DFT results

Within DFT-HSE06, IrPd in No. 70 is found to have a volume of the unit cell (Z = 8) of 227.3 Å³.
Within r2SCAN+SOC, Hf₂V₂CN₂ in No. 44 is found to have a volume of the unit cell (14 atoms) of 164.2 Å³.
Within DFT-r2SCAN, Si₂GeO₆ in No. 5 is found to have a volume of the unit cell (18 atoms) of 232.4 Å³.
A15 V₃Pt was studied in rev-vdW-DF2, where its volume of the unit cell equals 109.3 Å³ and its number of formula units Z equals 2.
Within DFT-r2SCAN, CaY₂Pd₃Al₃ in No. 38 is found to have a volume of the unit cell of 359.6 Å³ and a number of formula units Z of 2.
KNiS₂ in No. 122 was studied in DFT-r2SCAN, where its volume of the unit cell (16 atoms) equals 371.7 Å³.
Within DFT-r2SCAN, CoRu₃ in No. 194 is found to have a volume of the unit cell (8 atoms) of 102.2 Å³.
iridium dinitride in No. 14 was studied in r2SCANh, where its volume of the unit cell (Z = 4) equals 108.7 Å³.